Computed values

- antiperovskite La₃InO (Pm3̄m): r²SCAN+rVV10 G-modulus 41 GPa, elastic modulus 104 GPa
- cubic SrCaAlNbO₆ (F4̄3m): r²SCAN+D3(BJ)-ATM V/N 11.5 Å³ per atom
- hexagonal BaZn₂Si (P6₃/mmc): PET-MAD-S 1.6 (machine-learned potential) elastic constant C44 34.19 GPa, VRH Poisson's ratio 0.274, isotropic aggregate V_P 4.005 km/s, isotropic aggregate V_S 2.236 km/s, Θ_D (elastic) 259.2 K
- rhombohedral Ti₈C₃O₃N (R3̄m): r²SCAN principal component of the electric field gradient at the nitrogen site 0.27 ×10²¹ V/m², N-site field-gradient asymmetry parameter 0.00, N NQCC (absolute value) 0.133 MHz, highest NQR transition frequency for N 0.100 MHz
- C2/m As2Te3(100) on Pm-3m SrTiO3(100): r²SCAN+rVV10 with HSE06 band edges valence-band edge of As₂Te₃ above that of SrTiO₃ 1.85 eV, conduction-band edge of As₂Te₃ above that of SrTiO₃ -0.82 eV
- orthorhombic Sc₅HfAl₆ (Immm): r²SCAN Fermi-level DOS projected onto Sc 3d orbitals (per eV per Sc atom) 0.63, Fermi-level DOS projected onto Hf 5d orbitals (per eV per Hf atom) 0.87, Fermi-level DOS projected onto Al 3p orbitals (per eV per Al atom) 0.096
- LaSc3Al4 (Pmma): r²SCAN Fermi-level DOS projected onto La 5d orbitals (per eV per La atom) 0.89, Fermi-level DOS projected onto La 4f orbitals (per eV per La atom) 0.086, Fermi-level DOS projected onto Sc 3d orbitals (per eV per Sc atom) 0.80, Fermi-level DOS projected onto Al 3p orbitals (per eV per Al atom) 0.19
- tetragonal Pt₅InP (P4/mmm), dilute Ba impurity: r²SCAN (remark: it replaces In; with a chemical potential of -2.02 eV for the replaced atom) E_sol relative to the pure solute element -0.13 eV
- triclinic Pd₈GaTe₂ (P1̄): PBEsol unit cell dimension a 4.251 Å, unit-cell parameter b 6.618 Å, lattice parameter c 7.309 Å
- monoclinic CaLa₂YSb₄ (P2/m): r²SCAN+rVV10 reflectivity at 450 nm 31 %, reflectivity at 550 nm 30 %, reflectivity at 633 nm 30 %, reflectivity at 650 nm 30 %
- C2/m BaBiO3(010) on R-3m SrCN2(11-20): r²SCAN+rVV10 work of separation (WoS) 0.92 J m⁻², shortest interatomic distance across the interface 2.52 Å, dipole-induced potential shift at the interface 0.05 eV
- Ti5Al2C3 (R-3m), +2% uniaxial strain along [11-20]: HSE06 average DOS within approximately ±0.2 eV of the Fermi level 0.227 states/eV per atom, strain-induced change in total energy 5.512 meV/atom, σ (uniaxial, tension positive) 6.702 GPa
- BaMg2Sb2 (I4/mmm), (001) surface, ending in half a plane of Ba over Sb, from the bulk band edges: r²SCAN+rVV10 E_vac − E_CBM 1.46 eV
- Bi(0001) on Li3PO4(010) (lithiophosphate structure): r²SCAN+rVV10 (remark: this method failed a lab check: a work of adhesion's change between two substrates) interfacial cleavage energy 0.25 J m⁻², W_ad (capped at 2γ_metal) 0.25 J m⁻², wetting angle θ 100 °
- orthorhombic La₂Rh₄Sb₃ (Cmce), 121Sb Mössbauer spectrum: r²SCAN site-averaged isomer shift δ_IS (rel. to InSb) 1.40 mm/s
- Y2AtBr2 (C2/m): r²SCAN+rVV10 m_h* (∥ b) 5.5 m₀, hole eff. mass (19° from bc-plane normal) 15 m₀, hole mass 19° off the c-axis 20 m₀